Simulation summary

r2SCAN meta-GGA predicts that cubic W3Al (Pm-3n, no. 223) has a volume of 15.4 Å³ per atom. r2SCAN meta-GGA gives tetragonal Mg2IrBi (P4/mmm, no. 123) a states at Fermi level with spin-orbit coupling of 0.32 per eV per atom. r2SCAN meta-GGA gives a defect pair of a magnesium dopant on a zirconium site and a lanthanum dopant on a zirconium site in baddeleyite (zirconia) (remark: the host may rearrange around La_Zr–Mg_Zr(0)) a binding energy (positive if they attract) (La_Zr(0) + Mg_Zr(0) → La_Zr–Mg_Zr(0)) of 1.14 eV. r2SCAN shifted to the HSE06 gap gives monoclinic CuPO4 (C2/c, no. 15) a refractive index at long wavelengths of 2.18, an electronic permittivity of 4.75, a refractive index at 589 nm of 2.48, a birefringence at long wavelengths of 0.264, a birefringence at 589 nm of 0.264 and an onset of direct absorption at 1 per μm of 2.49 eV. r2SCAN meta-GGA gives the 121Sb Mössbauer spectrum of hexagonal Zr6SnSb2 (P-62m, no. 189) an isomer shift against InSb (Sb) of 2.29 mm/s, a quadrupole coupling (Sb) of -2.33 mm/s, a field gradient Vzz (Sb) of 5.32 ×10²¹ V/m² and a field gradient's asymmetry (Sb) of 0.00. r2SCAN+U predicts that tetragonal TlCuO (P41, no. 76) has a formation energy of -0.61 eV per atom. r2SCAN shifted to the HSE06 gap predicts that monoclinic BaAlB4O8(OH)·H2O (C2/c, no. 15) has a refractive index at 589 nm (at 4° from c) of 1.56, a refractive index at 589 nm (along b) of 1.59 and a refractive index at 589 nm (nearly perpendicular to the bc plane) of 1.62. r2SCAN+U predicts that tetragonal YFeO4 (I41/amd, no. 141) (temperature: 300 K) has a frequency below which heat is carried in 100 nm grains (50%) of 91 cm-1 and a frequency below which heat is carried in 100 nm grains (90%) of 201 cm-1. r2SCAN+rVV10 shifted to the HSE06 gap predicts that monoclinic CuTaF6 (C2/m, no. 12) has an onset of direct absorption at 1 per μm of 3.36 eV, a theoretical onset above band gap of 0.05 eV, an onset of direct absorption at 10 per μm of 3.59 eV, a direct absorption at 589 nm of 0.00 per μm and an efficiency of an ideal solar cell 0.5 μm thick by direct absorption of 1.9 %. r2SCAN meta-GGA predicts that orthorhombic NiRu2Pt (Pmm2, no. 25) has a field gradient Vzz (Ni) of 2.15 ×10²¹ V/m², a field gradient's asymmetry (Ni) of 0.47, a quadrupole coupling size (Ni) of 8.42 MHz and a highest NQR line (Ni) of 4.36 MHz. DFT (PBEsol) predicts that quaternary Heusler VFeCoSi has a volume of 10.9 Å³ per atom. r2SCAN+rVV10 gives glassy Si25.8Y9.1O65.2 (remark: a learned potential made the glass; this method failed its lab check; its conductivities tend to be low) a Allen-Feldman thermal conductivity at 300 K of 0.748 W/(m K) and a thermal diffusivity at 300 K of 0.403 mm²/s. r2SCAN meta-GGA gives In2TeO6 (P321) (at 600 K) a lattice thermal conductivity within one 100 nm grain (a) of 2.8 W/(m K), a lattice thermal conductivity within one 100 nm grain (b) of 2.8 W/(m K) and a lattice thermal conductivity within one 100 nm grain (c) of 3.1 W/(m K). r2SCAN meta-GGA gives hexagonal CeAuSn (P63/mmc, no. 194) an electrons per atom (filled shells, Sn 5s) of 1.4, a band centre from the Fermi level (filled shells, Sn 5s) of -7.77 eV, an electrons per atom (filled shells, Sn 5p) of 3.2 and a band centre from the Fermi level (filled shells, Sn 5p) of -2.43 eV. r2SCAN+U+rVV10 predicts that trigonal TlCr2Br6 (P-31m, no. 162) has a states at the Fermi level per eV per atom of its element (Tl 6s) of 0.030, a states at the Fermi level per eV per atom of its element (Tl 6p) of 0.072, a states at the Fermi level per eV per atom of its element (Cr 3d) of 0.90 and a states at the Fermi level per eV per atom of its element (Br 4p) of 0.21. r2SCAN+rVV10 gives tetragonal BaAl2Te4 (P4/nbm, no. 125) an energy above hull of 0.0 meV/atom, a cohesive energy of 3.88 eV/atom, a density of 4.75 g/cm³ and a formation energy with spin-orbit coupling of -1.052 eV/atom. r2SCAN+rVV10 shifted to the HSE06 gap predicts that C9H14ClNO4S2 (P-1) has a refractive index at 589 nm (at 57° from c) of 1.62, a refractive index at 589 nm (at 33° from b) of 1.80 and a refractive index at 589 nm (at 38° from c) of 1.86. MACE-MPA-0 (machine-learned potential) gives Au3In5Sn (Imm2) a lowest optical phonon at the zone centre (negative if imaginary) of 44.08 cm⁻¹. PBEsol+DMFT predicts that trigonal TiSn3S8 (P3m1, no. 156) (uniaxially strained by +1% along [1-100]) has a largest lasting moment of a d shell in the paramagnet of 0.017 μB and a largest instantaneous moment of a d shell of 1.412 μB. r2SCAN+rVV10 gives C18H12Br5Fe2N6S6 (R3) a nearest neighbours (C–H) of 1.08 Å, a nearest neighbours (C–N) of 1.31 Å, a nearest neighbours (C–C) of 1.36 Å, a nearest neighbours (C–S) of 1.70 Å, a nearest neighbours (Fe–N) of 1.94 Å and a nearest neighbours (Fe–Br) of 2.34 Å. HSE06 hybrid DFT gives a configurationally random alloy of Co0.5Zn0.5TiO3 (R-3, no. 148) a theoretical band gap of 3.72 eV. r2SCAN+U predicts that orthorhombic Ce3NbO7 (Cmcm, no. 63) has a mean Bader charge (Ce) of 2.14 e, a mean Bader charge (Nb) of 2.88 e and a mean Bader charge (O) of -1.33 e. HSE06 hybrid DFT gives Rb2KAlAs2 (Ibam) a theoretical band gap of 1.33 eV. r2SCAN meta-GGA predicts that trigonal BaCaGa2Al2 (P-3m1, no. 164) has a resistivity times mean free path along worst axis of 38.4 ×10⁻¹⁶ Ω m².